{"compound": "amorphous Si0.81Al0.1B0.09OxNy (N/(N+O) = 0.75)", "method": "r2SCAN+rVV10", "remark": "a learned potential made the glass", "vibrational entropy at 300 K [k_B per atom]": 1.25, "zero-point energy [meV/atom]": 111}
{"compound": "CrP2O8", "space_group": "#15", "method": "r2SCAN", "isochoric heat capacity (50 K) [J/(mol K)]": 19, "isochoric heat capacity (100 K) [J/(mol K)]": 60, "isochoric heat capacity (200 K) [J/(mol K)]": 129, "isochoric heat capacity (298 K) [J/(mol K)]": 173, "isochoric heat capacity (600 K) [J/(mol K)]": 234, "isochoric heat capacity (1000 K) [J/(mol K)]": 258}